| crystal | symmetry | system | method | remark | result |
|---|---|---|---|---|---|
| NH4FeO2 | I-42d | - | r²SCAN | - | net spin moment 0.00 μB per atom |
| GaAs:Be (N_Be = 10^18.85 cm⁻³, T$_{growth}$ = 650 °C, anion share = 0.5) | - | - | VASP (PBEsol with hybrid band edges) | - | log10 of the free hole concentration p in cm⁻³ 18.85; log10 of the compensating charge concentration in cm⁻³ 14.39; supersaturation of the dopant -0.310 eV |
| rhombohedral cesium lead fluoride | R3c | - | rev-vdW-DF2 | - | net spin moment 0.00 μB per atom |
| tetragonal Cl1 O2 Pb1 Sb1 | I4mm | - | rev-vdW-DF2 | - | net spin moment 0.00 μB per atom |
| (010)-oriented monoclinic gallium(III) sulfide surface | Cc | 9.6-Å-thick slab | LDA | doubtful: it includes the strain energy of another functional's geometry | surface energy σ 0.63 J/m^2 |
| trigonal beryllium bromide | P3$_1$21 | neutral Br self-interstitial, 27-atom supercell | LDA | - | calculated max. energy gap near E$_F$ 3.317 eV; calculated HOMO-LUMO gap 0.372 eV |
| orthorhombic Cd1 La1 | Pmma | - | r²SCAN | - | crystal density 6.96 g/cm³; energy relative to the most stable decomposition products -32 meV/atom; density of states at the Fermi level 0.99 per eV per atom |
| monoclinic lithium tetrachlorogallate | C2/m | two-dimensional (2D) nanosheet, N = 2 layers | PBE+D3(BJ) | - | cleavage energy E$_{cl}$ 0.20 J/m^2 |
| LaScSi2O7 | C2 | - | PBE | - | frequency of the lowest Γ-point optical mode (negative values denote imaginary frequencies) 75.14 cm^-1 |
| rhombohedral K3 S1 Sb1 Se3 | R3c | - | at 0 K, r2SCAN+rVV10 | - | largest clamped electro-optic coefficient 6.48 pm/V; largest product of refractive index cubed and clamped Pockels coefficient 57.0 pm/V; clamped (n³r/ε)_max with ε along the field 7.93 pm/V |
| tetragonal Cl6 Hg1 Pd1 Rb2 | I4/mmm | - | r2SCAN+rVV10 | - | net spin moment 0.00 μB per atom |
| CsKTeO3 | P63 | - | PBE | - | net spin moment 0.00 μB per atom |